We ran r²SCAN on AuBC₄N₄ (No. 215) and found that its cell volume V (Z = 1) is 182.9 Å³.
When ZrMoO₄ (No. 141) is calculated with MACE-MPA-0 (machine-learned potential), the volume of the conventional unit cell (24 atoms) is 265.8 Å³.